First-principles data

## CoMg$_2$O$_5$Zn$_2$ (space group Imm2)
MACE-MPA-0 (machine-learned potential) results
cell volume V (20 atoms): 199.9 Å³

## α-CsI$_3$Pb (space group Pm$\bar{3}$m)
DFT (r2SCAN) results
cell volume V: 255.8 Å³
number of atoms in the cell: 5